Compound & Space group & Case & Theory & Remark & Result & measured \\
\hline
rock-salt ZrN & - & biaxially strained by +2.4% in the (001) plane & LDA+SOC & - & density of electronic states g(E) within roughly 0.2 eV on either side of the Fermi level 0.338 states/eV per atom; mean magnitude of the group velocity on the Fermi surface 9.959 10⁵ m/s & - \\
β-Sn & - & at 2 gigapascals & DFT (PBEsol) & - & density of electronic states g(E) within roughly 0.2 eV on either side of the Fermi level 0.450 states/eV per atom; mean magnitude of the group velocity on the Fermi surface 13.21 10⁵ m/s; intraband plasma frequency ωp (isotropic average) 9.349 eV; basal-plane Drude plasma energy ħω_p 9.607 eV; ħω_p,c 8.809 eV; (ρλ)_avg over directions 8.073 10⁻¹⁶ Ω m² & - \\
B2 PdCu & Pm-3m & - & DFT (PBE) & doubtful & density of electronic states g(E) within roughly 0.2 eV on either side of the Fermi level 0.664 states/eV per atom & - \\
RuWN & P4/nmm, #129 & - & TPSS & - & density of electronic states g(E) within roughly 0.2 eV on either side of the Fermi level 0.697 states/eV per atom & - \\
rock-salt TaC & Fm-3m & at 2 GPa & DFT (PBEsol) & - & density of electronic states g(E) within roughly 0.2 eV on either side of the Fermi level 0.305 states/eV per atom; mean magnitude of the group velocity on the Fermi surface 9.878 10⁵ m/s; Hill-averaged shear modulus GH 232.1 GPa; Young's modulus (Voigt–Reuss–Hill average) 572.0 GPa; c11 793.3 GPa; c12 136.9 GPa & TaC (B1, Fm-3m) at ambient pressure: C11 595 GPa (single crystal, ultrasonics), C12 150 GPa (single crystal, neutron data); TaC (Fm-3m) at ambient pressure: shear modulus 221 GPa, Young's modulus 560 GPa \\
shandite Sn2Ni3S2 & - & uniaxial [0001] strain of +1.2% & DFT (PBEsol) & - & density of electronic states g(E) within roughly 0.2 eV on either side of the Fermi level 0.530 states/eV per atom; energy relative to the unstrained structure 1.066 meV/atom; σ_uniaxial (tensile > 0) 1.664 GPa & - \\
AlB2-type NbB2 & - & - & DFT (PBEsol) & - & density of electronic states g(E) within roughly 0.2 eV on either side of the Fermi level 0.333 states/eV per atom; mean magnitude of the group velocity on the Fermi surface 8.294 10⁵ m/s; Hill-averaged shear modulus GH 219.0 GPa; Young's modulus (Voigt–Reuss–Hill average) 529.2 GPa; c11 617.6 GPa; c12 123.3 GPa & Young's modulus 630 GPa \\
CdTi & P4/nmm, #129 & - & DFT (r2SCAN) & - & density of electronic states g(E) within roughly 0.2 eV on either side of the Fermi level 0.574 states/eV per atom; mean magnitude of the group velocity on the Fermi surface 3.694 10⁵ m/s; intraband plasma frequency ωp (isotropic average) 4.254 eV; basal-plane Drude plasma energy ħω_p 4.470 eV; ħω_p,c 3.786 eV; (ρλ)_avg over directions 15.86 10⁻¹⁶ Ω m² & - \\
fluorite-type Ga2Au & - & uniaxial [001] strain of +2.4% & DFT (PBEsol) & - & density of electronic states g(E) within roughly 0.2 eV on either side of the Fermi level 0.304 states/eV per atom; mean magnitude of the group velocity on the Fermi surface 11.20 10⁵ m/s; intraband plasma frequency ωp (isotropic average) 7.659 eV; basal-plane Drude plasma energy ħω_p 7.536 eV; ħω_p,c 7.899 eV; (ρλ)_avg over directions 10.22 10⁻¹⁶ Ω m² & - \\
Ga3N2P & P3m1, #156 & - & DFT (r2SCAN) & - & density of electronic states g(E) within roughly 0.2 eV on either side of the Fermi level 0.057 states/eV per atom; (ρλ)_avg over directions 86.06 10⁻¹⁶ Ω m²; ρ0λ within the basal plane 68.74 10⁻¹⁶ Ω m² & - \\
ordered PtS0.5Se1.5 & P3m1, #156 & uniaxial [11-20] strain of +2.4% & optB88-vdW & doubtful & density of electronic states g(E) within roughly 0.2 eV on either side of the Fermi level 0.212 states/eV per atom & - \\
V2O5 & I4/mmm, #139 & - & DFT (PBE) & - & density of electronic states g(E) within roughly 0.2 eV on either side of the Fermi level 0.292 states/eV per atom & - \\
YB6 & Pm-3m & - & LAK & - & density of electronic states g(E) within roughly 0.2 eV on either side of the Fermi level 0.117 states/eV per atom & - \\
W2TaTi & P4/mmm, #123 & - & DFT (PBE) & - & density of electronic states g(E) within roughly 0.2 eV on either side of the Fermi level 1.191 states/eV per atom; mean magnitude of the group velocity on the Fermi surface 4.917 10⁵ m/s & - \\
AlCu & Pmma & - & DFT (PBEsol) & - & density of electronic states g(E) within roughly 0.2 eV on either side of the Fermi level 0.197 states/eV per atom; intraband plasma frequency ωp (isotropic average) 5.807 eV; (ρλ)_avg over directions 15.03 10⁻¹⁶ Ω m² & - \\
Ta & Im-3m, #229 & - & RPBE & - & density of electronic states g(E) within roughly 0.2 eV on either side of the Fermi level 1.296 states/eV per atom; mean magnitude of the group velocity on the Fermi surface 6.130 10⁵ m/s & - \\
YC6 & Pm-3m, #221 & at the lattice parameters of YB6 & DFT (LDA) & - & density of electronic states g(E) within roughly 0.2 eV on either side of the Fermi level 0.251 states/eV per atom & - \\
VMoC & P3m1, #156 & - & optB86b-vdW & - & density of electronic states g(E) within roughly 0.2 eV on either side of the Fermi level 0.493 states/eV per atom; mean magnitude of the group velocity on the Fermi surface 4.583 10⁵ m/s & - \\
NbO2 & - & nanosheet, uniaxially strained by +1.6% along a shortest lattice vector & DFT (PBEsol) & doubtful: the cells may differ in a second way, such as a distortion that only some of them made, so their differences needn't come from the stated change & density of electronic states g(E) within roughly 0.2 eV on either side of the Fermi level 0.659 states/eV per atom; energy relative to the unstrained structure 1.087 meV/atom; in-plane uniaxial stress (+ tensile, − compressive) 2.098 N/m & - \\
AuCu2Ti & F-43m & - & DFT (PBE) & - & density of electronic states g(E) within roughly 0.2 eV on either side of the Fermi level 0.840 states/eV per atom; mean magnitude of the group velocity on the Fermi surface 3.174 10⁵ m/s & - \\
Al5Ti3 & Pmmm, #47 & biaxially strained by +3% in the (001) plane & DFT (PBE) & - & density of electronic states g(E) within roughly 0.2 eV on either side of the Fermi level 0.619 states/eV per atom; energy relative to the unstrained structure 16.94 meV/atom; avg. in-plane stress (+ = tension) 5.446 GPa & - \\
ordered Zr0.5Ti0.5Si & P2/m, #10 & - & LAK & - & density of electronic states g(E) within roughly 0.2 eV on either side of the Fermi level 0.474 states/eV per atom; mean magnitude of the group velocity on the Fermi surface 3.929 10⁵ m/s & - \\
B2 LuAu & Pm-3m & +3% biaxial strain in the (001) plane, other dimensions held & DFT (r2SCAN) & - & density of electronic states g(E) within roughly 0.2 eV on either side of the Fermi level 0.482 states/eV per atom; mean magnitude of the group velocity on the Fermi surface 7.581 10⁵ m/s; intraband plasma frequency ωp (isotropic average) 6.063 eV; basal-plane Drude plasma energy ħω_p 6.120 eV; ħω_p,c 5.947 eV; (ρλ)_avg over directions 11.40 10⁻¹⁶ Ω m² & - \\
AlWB & Cmcm, #63 & - & DFT (LDA) & - & density of electronic states g(E) within roughly 0.2 eV on either side of the Fermi level 0.198 states/eV per atom & - \\
TaMo3 & P4/mmm & - & DFT (PBEsol) & - & density of electronic states g(E) within roughly 0.2 eV on either side of the Fermi level 0.490 states/eV per atom; mean magnitude of the group velocity on the Fermi surface 6.929 10⁵ m/s; intraband plasma frequency ωp (isotropic average) 7.782 eV; basal-plane Drude plasma energy ħω_p 7.774 eV; ħω_p,c 7.797 eV; (ρλ)_avg over directions 7.215 10⁻¹⁶ Ω m² & - \\
GeGaSbTe4 & - & nanosheet, 2L, θ = 180°, Te atop Sb & rVV10 & doubtful & density of electronic states g(E) within roughly 0.2 eV on either side of the Fermi level 0.675 states/eV per atom; binding energy per unit area between the two layers 0.455 J/m^2 & - \\
TiTaN & P3m1 & - & DFT (LDA) & - & density of electronic states g(E) within roughly 0.2 eV on either side of the Fermi level 0.272 states/eV per atom; mean magnitude of the group velocity on the Fermi surface 3.677 10⁵ m/s & - \\
CoB & Pm-3m & - & DFT (r2SCAN) & - & density of electronic states g(E) within roughly 0.2 eV on either side of the Fermi level 0.395 states/eV per atom; mean magnitude of the group velocity on the Fermi surface 2.944 10⁵ m/s; intraband plasma frequency ωp (isotropic average) 5.034 eV; (ρλ)_avg over directions 11.77 10⁻¹⁶ Ω m² & - \\
Ti2CGe MAX phase & P63/mmc, #194 & - & DFT (PBE) & - & density of electronic states g(E) within roughly 0.2 eV on either side of the Fermi level 0.422 states/eV per atom & - \\
FeI2 & - & nanosheet, two stacked monolayers, same orientation, iodine above deeper-lying iodine & rev-vdW-DF2 & - & density of electronic states g(E) within roughly 0.2 eV on either side of the Fermi level 1.105 states/eV per atom; spin polarization near EF -96.82 %; maximum site-projected spin moment 3.361 μ_B & - \\
AgMo3 & Pm-3m, #221 & - & PBE+SOC & - & density of electronic states g(E) within roughly 0.2 eV on either side of the Fermi level 0.615 states/eV per atom; mean magnitude of the group velocity on the Fermi surface 6.289 10⁵ m/s & - \\
hexagonal NiSb & - & uniaxial [0001] strain of +1.5% & WC & - & density of electronic states g(E) within roughly 0.2 eV on either side of the Fermi level 0.487 states/eV per atom; mean magnitude of the group velocity on the Fermi surface 6.350 10⁵ m/s & - \\